Computed values

Crystal; Symmetry; Case; Method; Remark; Result
Mg3RuRh2Sn3; P-62m; -; DFT-r2SCAN; -; "occupation n_4d per Ru atom 7.7; centroid of the occupied Ru 4d PDOS (EF = 0) -2.26 eV; occupation n_4d per Rh atom 8.7; centroid of the occupied Rh 4d PDOS (EF = 0) -2.15 eV; occupation n_5s per Sn atom 1.5; centroid of the occupied Sn 5s PDOS (EF = 0) -7.89 eV"
intermetallic MgHf2ZrRh4; R-3m; -; DFT-r2SCAN; -; "Im ε_inter at ħω = 0.5 eV 46; Im ε_inter at ħω = 0.75 eV 24; Im ε_inter at ħω = 1 eV 15; Im ε_inter at ħω = 1.25 eV 14; Im ε_inter at ħω = 1.5 eV 14; Im ε_inter at ħω = 2 eV 9.6"
BeTl2PbTe4 (beryllium thallium lead telluride); Fmm2; -; DFT-r2SCAN; -; average volume per atom 32 Å^3/atom
NaMg2TiF8 (sodium magnesium titanium fluoride); Cmmm; -; r2SCAN+U; -; "electron m* (∥ b) 28 m_0; electron effective mass along a 29 m_0"
intermetallic MgInSn6; P4/mmm; -; DFT-r2SCAN; -; "shear elastic modulus 6.4 GPa; Young modulus 18.5 GPa; Poisson ratio 0.44; mass density 6.72 g/cm3; B 49.4 GPa; elastic anisotropy (universal index) 3.3"
P21/m HfTe3(001) contact on R-3c AlF3(11-20); -; -; r2SCAN+rVV10 with HSE06 band edges; this method failed a lab check: a barrier's change between two metals on one substrate; "n-type Schottky barrier height 2.10 eV; p-type Schottky barrier height 8.64 eV"
SrMgZn10; Pmmm; -; DFT-r2SCAN; -; "real part of the dielectric constant at a wavelength of 633 nm -11; ε″(633 nm) 25"
Mg3MoN4 (magnesium molybdenum nitride); Pmn21; molybdenum self-interstitial (Mo_i); DFT-HSE06; further charges may be stable; "(+3/+2) CTL above the VBM 1.28 eV; (+3/+2) CTL below the CBM 2.98 eV"